Simulation summary

## HfCoIn [Cmcm]
r2SCAN results
average Bader volume per Hf atom: 14.9 Å3
average Bader volume per Co atom: 16.3 Å3
average Bader volume per In atom: 23.6 Å3

## Ca<sub>2</sub>PtGaO<sub>6</sub> [P2<sub>1</sub>/c]
r2SCAN results
average Ca vibrational frequency ω<sub>av</sub>: 216 cm⁻¹
average Pt vibrational frequency ω<sub>av</sub>: 201 cm⁻¹
average Ga vibrational frequency ω<sub>av</sub>: 213 cm⁻¹
average O vibrational frequency ω<sub>av</sub>: 422 cm⁻¹